Computed values

Calculations on ZnAlNOF6 [C2/m] with a learned potential, harmonic, on a structure that the potential relaxed and DFT didn't yield a frequency of the softest zone-centre optic mode with a machine-learning interatomic potential (negative when imaginary) of 39 cm⁻¹, a ML-potential frequency of the top Gamma-point phonon excluding the LO shift of 2333 cm⁻¹, a lowest phonon frequency at cell-doubling wavevectors from a machine-learning potential (negative if imaginary) of -39 cm⁻¹, a frequency of the most unstable phonon mode with a machine-learned interatomic potential (negative, or 0 if all modes are stable) of -39 cm⁻¹ and a highest phonon wavenumber calculated with a machine-learning force field of 2338 cm⁻¹.